Simulation summary

formula & symmetry & method & remark & result \\
\hline
Ta2O5 (ditantalum pentoxide) & No. 59 & PET-OMAD-S (machine-learned potential) & doubtful & conventional cell volume (Z = 2) 192.9 Å³; volume per atom 13.78 Å³ \\
IBr (iodine(I) bromide) & No. 63 & PET-OMat-S+D3(BJ) (machine-learned potential) & doubtful: it relaxed to a cell whose proportions differ from the given one's by over 8% & conventional cell volume 290.0 Å³; number of atoms in the cell 8 \\
Ca3LuNP2 & No. 71 & DFT-PBEsol & - & conventional cell volume 295.4 Å³; number of formula units Z 2; volume per atom 21.10 Å³ \\
BaSr2Cr2O6 & No. 139 & PBE+U & - & conventional cell volume 328.7 Å³; number of atoms in the cell 22 \\
PuTiO5 & No. 12 & DFT (r2SCAN) & - & conventional cell volume 180.2 Å³; number of atoms in the cell 14; volume per atom 12.87 Å³ \\
Cr2FeN & No. 194 & TM & - & conventional cell volume 76.16 Å³; number of formula units Z 2; volume per atom 9.520 Å³ \\
Mn2CrNbO6 & R3 & DFT (r2SCAN) & - & conventional cell volume (hexagonal axes, Z = 3) 331.8 Å³; volume per atom 11.06 Å³ \\
Pb2Zn3Se4Te & No. 160 & DFT-PBEsol & - & conventional cell volume (hexagonal axes) 845.1 Å³; number of atoms in the cell 30 \\
Mn2Hg2S3Se & No. 160 & DFT-PBE & not the ground state & conventional cell volume (hexagonal axes) 605.9 Å³; number of formula units Z 3 \\
AlO & I4/mmm & hybrid DFT (HSE06) & - & conventional cell volume (8 atoms) 101.8 Å³ \\
CaZnO2 & Pnma & DFT-PBEsol & - & conventional cell volume (16 atoms) 187.7 Å³ \\
TaNbCo4Mo2 & No. 115 & DFT-PBEsol & - & conventional cell volume 105.1 Å³; number of formula units Z 1 \\
Mn2CrO6 & No. 14 & r2SCAN+U & - & conventional cell volume (Z = 2) 167.9 Å³ \\
SnGeSi4 & No. 119 & DFT-PBEsol & - & conventional cell volume (Z = 2) 270.4 Å³ \\
Zr8O15 & No. 25 & DFT (r2SCAN) & - & conventional cell volume (Z = 1) 269.6 Å³; volume per atom 11.72 Å³ \\
Fe2WCSn & P4/mmm & DFT-PBEsol & - & conventional cell volume 63.29 Å³; number of formula units Z 1 \\
BaMg2Au3 & No. 191 & DFT (r2SCAN) & - & conventional cell volume (6 atoms) 137.9 Å³ \\
TaGeSb & P4/nmm & PET-OMAD-S (machine-learned potential) & - & conventional cell volume 112.5 Å³; number of atoms in the cell 6 \\
Ag3VSe4 & P-43m & DFT (r2SCAN) & - & conventional cell volume (8 atoms) 234.1 Å³ \\
Ge5SiC4 & No. 160 & r2SCAN+rVV10 & - & conventional cell volume (hexagonal axes) 409.7 Å³; number of formula units Z 3 \\
Co3Mn2Pd2Ni & No. 115 & PET-OMat-S (machine-learned potential) & - & conventional cell volume (8 atoms) 93.67 Å³ \\
Pd8SiSe15O40 & No. 1 & HSE06+D3 & - & conventional cell volume (64 atoms) 913.9 Å³; volume per atom 14.28 Å³ \\
ordered NbCoSi0.5Ge0.5 & No. 115 & hybrid DFT (HSE06) & - & conventional cell volume 87.80 Å³; number of atoms in the cell 6 \\
Cs2KAuF6 & No. 123 & r2SCAN+rVV10 & - & conventional cell volume 199.7 Å³; number of atoms in the cell 10 \\